Calculated properties

Calculations on alpha-Bi2Mo3O12 with r²SCAN yield an ω_LO,max of 981 cm⁻¹. Calculations on Cd2SnSiP4 (space group I-4) with r²SCAN yield an ω_LO,max of 472 cm⁻¹. With r²SCAN, we obtain for monazite-type YPO4 an ω_LO,max of 1188 cm⁻¹. With r²SCAN, we obtain for Cu2InAlSe2S2 (space group C2) an ω_LO,max of 432 cm⁻¹. Calculations on Cs2PoBr6 (space group Fm-3m) with r2SCAN and r2SCAN+rVV10 yield an ω_LO,max of 200 cm⁻¹. With r2SCAN and HSE06, we obtain for LiPdGaF6 (space group P-31c) an ω_LO,max of 594 cm⁻¹. With r²SCAN, we obtain for SrZnV2O7 (space group P21/c) an ω_LO,max of 989 cm⁻¹. With r2SCAN+U and HSE06, we obtain for Sr2CoIrO6 (space group P-1) an ω_LO,max of 739 cm⁻¹. Calculations on tetragonal GdNbO4 with r2SCAN and HSE06 yield an ω_LO,max of 840 cm⁻¹. Calculations on Rb2SeCl6 (space group Fm-3m) with r2SCAN and r2SCAN+rVV10 yield an ω_LO,max of 321 cm⁻¹. Calculations on NASICON-type MnTi4(PO4)6 with r2SCAN+U and HSE06 yield an ω_LO,max of 1283 cm⁻¹. Calculations on Na4CoO4 (space group P-1) with r2SCAN+U and HSE06 yield an ω_LO,max of 723 cm⁻¹.